DFT results

L10 CoPt; r2SCAN meta-GGA; volume of the conventional unit cell: 26.70 Å³; number of formula units Z: 1
monoclinic KCaCoCl5 [C2/c]; r²SCAN+U+rVV10; unit cell volume: 899.2 Å³; number of formula units Z: 4
V8Zn [I4/mmm]; r2SCAN meta-GGA; volume of the conventional unit cell (Z = 2): 242.6 Å³
tetragonal ZrAuIn2 [P4/mmm]; rev-vdW-DF2; unit cell volume: 83.16 Å³; number of formula units Z: 1; volume per atom: 20.79 Å³
tetragonal TaVFe2SnSb [P-4m2]; r2SCAN meta-GGA; volume of the conventional unit cell: 105.2 Å³; number of atoms in the cell: 6; volume per atom: 17.54 Å³
orthorhombic Zr2SiPb [Pmn2_1]; PBE+rVV10L; unit-cell volume (Z = 2): 170.7 Å³
monoclinic As4S4 [C2/c]; r²SCAN+rVV10; cell volume (32 atoms): 801.9 Å³
monoclinic Ti2NbGeSi5 [C2]; r2SCAN meta-GGA; cell volume V (Z = 2): 260.4 Å³
trigonal NbWSiC3 [P3m1]; r2SCAN meta-GGA; unit-cell volume (Z = 1): 74.44 Å³; volume per atom: 12.41 Å³
Sr2FeOsO6 [I4/m]; r²SCAN+U; unit-cell volume: 243.6 Å³; number of formula units Z: 2
rhombohedral Zn2Cd3S3Te2 [R3m]; DFT (PBEsol); volume of the conventional unit cell (hexagonal axes): 778.2 Å³; number of formula units Z: 3
hexagonal Nb3C2 [P6_3/mmc]; DFT (PBEsol); cell volume (10 atoms): 130.4 Å³; volume per atom: 13.04 Å³
antiperovskite Rb3AuO [Pm-3m]; r²SCAN+rVV10; volume of the unit cell: 161.8 Å³; number of atoms in the cell: 5
Cd2AlIn3O8 [R-3m]; DFT (PBEsol); unit-cell volume (hexagonal axes): 544.4 Å³; number of formula units Z: 3; volume per atom: 12.96 Å³
rhombohedral Cd4HgS5 [R3m]; r2SCAN meta-GGA; unit cell volume (hexagonal axes, 30 atoms): 767.8 Å³
monoclinic Ge5HfN8 [Pm]; vdW-DF-C09; unit cell volume (Z = 1): 186.6 Å³
LiSrScAs2 [I-4m2]; r2SCAN meta-GGA; unit-cell volume: 237.2 Å³; number of formula units Z: 2
Y2PbSi [Amm2]; r2SCAN meta-GGA; conventional cell volume (8 atoms): 203.2 Å³
monoclinic FeNb2TeS5 [Cm]; rVV10; volume of the conventional unit cell (Z = 2): 377.8 Å³
monoclinic ZnNi5V4O16 [C2/m]; HSE06 hybrid DFT; cell volume (52 atoms): 559.8 Å³
cubic TaMn [Pm-3m]; r2SCAN meta-GGA; unit-cell volume: 28.24 Å³; number of atoms in the cell: 2
monoclinic ScHf4NbSi4 [Pm]; r2SCAN meta-GGA; cell volume V: 177.5 Å³; number of atoms in the cell: 10
LiSbSe2 [Cm]; DFT (PBE); unit cell volume: 195.4 Å³; number of atoms in the cell: 8
tetragonal RaBa2FeO5 [I4/mcm]; r2SCAN meta-GGA; cell volume V (36 atoms): 635.0 Å³